r2SCAN meta-GGA gives Ga5As3S3 (space group Pmm2) a formation enthalpy of -0.6 eV per atom.

r2SCAN meta-GGA predicts that Sc2Ni3Al (space group P63/mmc) has a formation enthalpy of -0.6 eV per atom.

r2SCAN meta-GGA predicts that La2FeCo2 (space group Immm) has a formation enthalpy of 0.1 eV per atom.

PET-MAD-S 1.6 (machine-learned potential) gives BaSrMg (space group F-43m) a formation enthalpy of 0.1 eV per atom.

r2SCAN meta-GGA gives SrNi₂AsP (space group I4mm) a formation enthalpy of -0.8 eV per atom.

DFT-LDA gives Ca₂IrCuC (space group P4/mmm) (remark: doubtful: it includes the strain energy of another functional's geometry) a formation enthalpy of -0.1 eV per atom.

r2SCAN meta-GGA predicts that Eu₂ZnN₂ (space group I4/mmm) has a formation enthalpy of -0.9 eV per atom.

PET-OMAD-S (machine-learned potential) predicts that anti-B-sesquioxide-type Mg3N2 (space group C2/m) has a formation enthalpy of -0.8 eV per atom. Measurements on Mg3N2 (Ia-3) find a formation enthalpy of -460.66 kJ/mol (298 K).

SCAN predicts that Ba2BiTaO6 (space group C2/m) (remark: doubtful: it includes the strain energy of another functional's geometry) has a formation enthalpy of -2.8 eV per atom.

HSEsol predicts that Mg₄RuIn₈Sn₃As₁₆ (space group I4̄m2) has a formation enthalpy of -0.3 eV per atom.

r2SCAN meta-GGA predicts that SiO₂ (space group Imma) has a formation enthalpy of -3.0 eV per atom. When SiO2 (c II, P3121) is measured, the formation enthalpy is -910.7 kJ/mol (298.15 K, crystalline form stable below 848 K).

r2SCAN meta-GGA predicts that Ba₂PdPaO₆ (space group P4/mmm) has a formation enthalpy of -2.8 eV per atom.

r2SCAN meta-GGA gives K₃(CO₃)F (space group R3̄c) a formation enthalpy of -2.2 eV per atom.

r2SCAN meta-GGA gives AuAlO₂ (space group Pna2₁) a formation enthalpy of -1.8 eV per atom.

r2SCAN meta-GGA predicts that Ca₂La₃ (space group R3̄m) has a formation enthalpy of 0.0 eV per atom.

r2SCAN+U predicts that Ba₂La₃Ti₂Nb₂O₁₅ (space group P3̄c1) has a formation enthalpy of -3.5 eV per atom.